DFT results

formula & symmetry & method & d_NN(Sb–Sb) [Å] & nearest-neighbour Ta–Sb distance [Å] & nearest-neighbour Nb–Sb distance [Å] \\
\hline
ordered Ta0.5Nb0.5Sb2 & Cm, No. 8 & DFT (r2SCAN) & 2.80 & 2.85 & 2.86 \\